Simulation summary

When antisite Bi on the Ga sublattice (Bi_Ga) in Bi3Ga5O12 (Ia-3d) (site 16a at 0 0 0) is calculated with r²SCAN with HSE06 band edges (remark: further charges may be stable), the zero phonon line (electron capture at charge +2) is 2.82 eV, the relaxation energy (electron capture at charge +2) is 1.20 eV, the mean phonon energy (electron capture at charge +2) is 75 meV, the lower bound on the Huang Rhys factor (electron capture at charge +2) is 15.9, the classical barrier to nonradiative capture (electron capture at charge +2) is 0.55 eV and the emission peak if radiative (electron capture at charge +2) is 1.62 eV.
When Ta3AlC2 (P63/mmc) (at 300 K) is calculated with r2SCAN meta-GGA, the frequency below which heat is carried (50%) is 120 cm-1 and the frequency below which heat is carried (90%) is 178 cm-1.
We ran r2SCAN meta-GGA on HfTaAl (P63/mmc) and found that its volume is 18.2 Å³ per atom.
When Y6ScAl2 (C2/m) is calculated with r2SCAN meta-GGA, the electrons per atom (filled shells, Y 4d) is 2.1, the band centre from the Fermi level (filled shells, Y 4d) is -1.13 eV, the electrons per atom (filled shells, Sc 3d) is 1.7, the band centre from the Fermi level (filled shells, Sc 3d) is -1.14 eV, the electrons per atom (filled shells, Al 3p) is 2.4 and the band centre from the Fermi level (filled shells, Al 3p) is -1.83 eV.
When Ti2MnPtC (P4/mmm) is calculated with r2SCAN meta-GGA, the mean Bader basin volume (Ti) is 9.3 Å³, the mean Bader basin volume (Mn) is 11.1 Å³, the mean Bader basin volume (Pt) is 26.2 Å³ and the mean Bader basin volume (C) is 11.4 Å³.
We ran HSE06 hybrid DFT on RbCeVO5 (C2/c) and found that its calculated least direct gap is 3.89 eV, its calculated band gap with spin-orbit coupling is 3.79 eV and its calculated least direct gap with spin-orbit coupling is 3.81 eV.
We ran HSE06 hybrid DFT on MgCoRhSn (F-43m) and found that its calculated band gap is 0.00 eV.
When PbSn4HgSe6 (P2/m) (+1% biaxial strain in the (010) plane) is calculated with WC, the calculated band gap is 0.00 eV.
When Mn2CoZn (P4mm) is calculated with r2SCAN meta-GGA, the wavelength (dip in reflectance) is 460 nm and the reflectance (dip in reflectance) is 48 %.
We ran r²SCAN+rVV10 on Pnma PtSi(011) on R-3m RbLaS2(10-14) (remark: this method failed a lab check: work of separation) and found that its work of separation is 0.912 J/m².
When Rh5Ga6 (Immm) is calculated with r2SCAN meta-GGA, the permittivity at 633 nm (ε1) is -4.7 and the permittivity at 633 nm (ε2) is 18.
When La4NiGa3 (Pmm2) is calculated with r2SCAN meta-GGA, the states at the Fermi level per eV per atom of its element (La 5d) is 0.91, the states at the Fermi level per eV per atom of its element (La 4f) is 0.099, the states at the Fermi level per eV per atom of its element (Ni 3d) is 0.48, the states at the Fermi level per eV per atom of its element (Ga 4s) is 0.023 and the states at the Fermi level per eV per atom of its element (Ga 4p) is 0.61.